Calculated properties

crystal  space group  functional  remark  result
SnSrO₂  Cmc2₁, orthorhombic  LDA  -  cell volume 258.2 Å³; number of atoms in the cell 16; volume per atom 16.14 Å³
SnTiTe₄  P222₁, orthorhombic  PBEsol  -  unit cell volume (Z = 2) 354.9 Å³; volume per atom 29.57 Å³
scheelite VScO₄  -  r2SCAN+D3(BJ)-ATM  -  volume of the unit cell (24 atoms) 248.1 Å³
C7H4N2O2S2  P21/c  r2SCAN+rVV10  -  volume of the conventional unit cell (Z = 4) 789.5 Å³; volume per atom 11.61 Å³
K₂Cs₂OBr₂  I4/mmm, tetragonal  r2SCAN+rVV10  -  conventional cell volume 483.4 Å³; number of atoms in the cell 14
WMoPt2  P4/mmm  EAM (force field)  -  unit cell volume 64.89 Å³; number of formula units Z 1
CuCaP  P6₃/mmc, hexagonal  r2SCAN  -  conventional cell volume 110.0 Å³; number of atoms in the cell 6
Ga₃Co₂Sc  Cmcm, orthorhombic  r2SCAN  -  unit cell volume 350.6 Å³; number of formula units Z 4; volume per atom 14.61 Å³
Nb₃TaC₄  Pm3̄m, cubic  LDA  -  volume of the unit cell 86.04 Å³; number of formula units Z 1
Pb₃CdS₂SeTe  I4mm, tetragonal  PBEsol  -  unit cell volume (32 atoms) 879.0 Å³
Ge2Te3  C2  HSE06+D3  -  conventional cell volume (20 atoms) 625.8 Å³; volume per atom 31.29 Å³
WAs₂  C2/m, monoclinic  PET-OMAD-S (machine-learned potential)  -  volume of the conventional unit cell 200.9 Å³; number of atoms in the cell 12
NiMnO₅S  Imma, orthorhombic  r2SCAN  -  cell volume V (32 atoms) 368.0 Å³; volume per atom 11.50 Å³
PbInNaO₄  I4̄, tetragonal  PBEsol  -  unit cell volume (Z = 2) 264.6 Å³
Bi₅Sn  P6̄2m, hexagonal  MACE-MPA-0 (machine-learned potential)  -  unit cell volume 187.2 Å³; number of atoms in the cell 6; volume per atom 31.21 Å³
TiSrO₃  P4mm, tetragonal  PBEsol  -  volume of the unit cell 59.20 Å³; number of formula units Z 1
S  P4₂/mnm, tetragonal  r2SCAN+D3(BJ)  doubtful: the k-mesh, or the interpolation on it, may be too coarse  unit cell volume 92.04 Å³; number of atoms in the cell 4; volume per atom 23.01 Å³
SiGe  Imm2, orthorhombic  GFN1-xTB (tight binding)  -  conventional cell volume (16 atoms) 369.3 Å³
Cu₂RbCs₃P₂  Pm, monoclinic  r2SCAN  -  unit cell volume 257.5 Å³; number of formula units Z 1; volume per atom 32.19 Å³
K3Nb2AsSe11  Cc  PBE  -  volume of the unit cell 2041 Å³; number of formula units Z 4
RhGaF₆  R3̄, rhombohedral  PET-MAD-S 1.6+D3(BJ) (machine-learned potential)  -  unit cell volume (hexagonal axes, Z = 3) 273.3 Å³
MoVNaCl₆  P312, trigonal  r2SCAN+U+rVV10  -  volume of the unit cell (Z = 1) 222.3 Å³; volume per atom 24.70 Å³
Al₃Ag₂  R3̄m, rhombohedral  PBEsol  -  unit cell volume (hexagonal axes) 244.0 Å³; number of atoms in the cell 15; volume per atom 16.27 Å³
LaNaSe₂  R3̄m, rhombohedral  LDA  -  conventional cell volume (hexagonal axes) 319.4 Å³; number of formula units Z 3